Computed values

Within r²SCAN, Ag2CuAsTe4 [I-4, tetragonal] is found to have a width of the spectral range with hyperbolic behavior of 0.00 eV, a chroma of 5, a color coordinate L* of 68, an a* (redness/greenness) of -3, a b* (yellowness/blueness) of 3 and an α_sol (flat surface) of 63 %.
Within r²SCAN, Pd3Zn10 [Cm] is found to have a width of the spectral range with hyperbolic behavior of 0.00 eV, a chroma of 1, a color coordinate L* of 83, an a* (redness/greenness) of 1, a b* (yellowness/blueness) of 0.0 and a lowest plasma energy ħω_p over all polarisations of 4.66 eV.